Simulation summary

1. Au1 Cl1 (space group No. 141): r2SCAN+rVV10 volume of the unit cell (Z = 8) 388.2 Å³
2. Ca1 In5 Pb2 (space group No. 123): r²SCAN unit cell volume 220.3 Å³, number of atoms in the cell 8
3. Mg1 O1 Sc2 (space group No. 166): r²SCAN volume of the conventional unit cell (hexagonal axes, 12 atoms) 206.9 Å³
4. Pt1 Se1 Te1 (space group No. 156): TM volume of the unit cell (3 atoms) 66.74 Å³